DFT results

tetragonal SrPt$_3$Ga$_4$ [P4/mmm, tetragonal] / r2SCAN / plasma frequency 5.68 eV / √⟨v_F²⟩ 7.39 ×10⁵ m/s / ρ$_{0λ}$ product 12.1 ×10⁻¹⁶ Ω m² / min. plasma freq. 4.26 eV / highest plasma frequency ω$_p$ in any direction 6.27 eV / electrical resistivity times electron mean free path (ρ·λ) for transport along the best axis 9.95 ×10⁻¹⁶ Ω m²
orthorhombic Ba$_3$H$_5$Cl [Cmcm, orthorhombic] / r2SCAN / average Bader volume of Ba 27.9 Å³ / average Bader volume of H 13.8 Å³ / average Bader volume of Cl 36.4 Å³
BaRu4P12 [Im-3] / r2SCAN / λ 0.23 / Σλ_ν/λ for the three lowest phonon branches (ν = 1–3) 7 % / superconducting T$_c$ 0.00 K / superconducting critical temperature T$_c$ (anisotropic calculation) 0.00 K / phonon-enhanced Sommerfeld coefficient 9.5 mJ/(K² mol of formula units) / spin-summed density of states at the Fermi energy 0.19 per eV per atom
tetragonal Sr$_2$MnPaO$_6$ [I4/mmm, tetragonal] / HSE06 / calculated lowest direct bandgap 3.15 eV / calculated SOC-corrected band gap 2.91 eV
Be4B on Si(110) / r2SCAN / interface energy per unit area 1.21 J/m2
monoclinic RbVP$_2$S$_7$ [C2, monoclinic], at 600 K / r²SCAN+rVV10 / cubic anharmonic force as a percentage of the harmonic force at classical thermal displacements 24 / % of heat-carrying phonon scattering from 4ph processes 34 / percent of lattice heat conduction due to interband phonon tunneling 51
cubic AgPtO$_3$ [Fd$\bar{3}$m, cubic] / r2SCAN / average Bader volume of Ag 19.0 Å³ / average Bader volume of Pt 12.3 Å³ / average Bader volume of O 10.6 Å³
rhombohedral Sc$_2$MgPd$_4$Al [R$\bar{3}$m, rhombohedral] / r2SCAN / electric field gradient (EFG) V$_{zz}$ at scandium nuclei 0.08 ×10²¹ V/m² / η$_Q$(Sc) 0.00 / absolute value of the nuclear quadrupole coupling constant of scandium 0.409 MHz / highest Sc NQR frequency 0.088 MHz / electric field gradient (EFG) V$_{zz}$ at magnesium nuclei 0.13 ×10²¹ V/m² / η$_Q$(Mg) 0.00
ZnO [P3m1] / r²SCAN + SOC (remark: The undoped crystal's own electrons and holes change the coefficient by 10 μV/K or more up to 10¹⁸ per cm³ at 900 K, and the second set's often at heavier doping and lower temperature too. Those values hang on the gap, and on giving electrons and holes the same relaxation time. r2SCAN usually makes a gap too narrow. HSE06 gives these bands a gap of 2.44 eV) / σ$_{aa}$/τ at zero doping and T = 900 K 0.0080 ×10¹⁸ per Ω m s / σ$_c$/τ (undoped, 900 K) 0.0076 ×10¹⁸ per Ω m s
BaVOF4 [Fdd2] / r²SCAN+U / √⟨u_a²⟩ of Ba at 298 K 0.107 Å / u$_{rms}$(Ba) along b at 298 K 0.105 Å / 298 K rms displacement ⟨u_c²⟩^(1/2) of barium atoms 0.108 Å / √⟨u_a²⟩ of V at 298 K 0.092 Å / u$_{rms}$(V) along b at 298 K 0.085 Å / 298 K rms displacement ⟨u_c²⟩^(1/2) of vanadium atoms 0.090 Å
(001)-oriented monoclinic Ba$_2$BiTaO$_6$ surface, terminated by half a layer of Bi, with O beneath / r2SCAN / surface energy 0.70 J/m2
rhombohedral BaCd(CO$_3$)$_2$ [R$\bar{3}$, rhombohedral] / r2SCAN / distance to the convex hull 31 meV/atom / cohesive energy 5.49 eV atom⁻¹ / ρ$_{calc}$ 4.42 g/cm3
amorphous Al$_{50}$N$_{50}$, point defect Zn$_\text{Al}$, mean over sites, Fermi level at the valence band's top, against hcp Zn and fcc Al / r2SCAN (remark: the same calculation in HSE06 failed its lab check in oxides; a learned potential made the glass) / ΔH$_f$ of the defect, charge state 0 3.77 eV / ΔH$_f$ of the defect, charge state -1 4.04 eV
hexagonal FeCo$_5$ [P$\bar{6}$2m, hexagonal] / r2SCAN / g(E$_F$) 1.13 per eV per atom
tetragonal Ti$_2$VB$_2$ [P4/mbm, tetragonal] / r2SCAN / shear modulus G 161 GPa / Young's modulus E 378 GPa / Poisson's ratio 0.18 / ρ$_{calc}$ 4.96 g/cm3 / K 195 GPa / universal elastic anisotropy index 0.11
rhombohedral Ca$_3$Ni$_6$Cu$_2$Al [R$\bar{3}$m, rhombohedral] / r2SCAN / energy width ΔE of the hyperbolic window 0.00 eV / interband ε$_2$ averaged over 800–2500 nm 44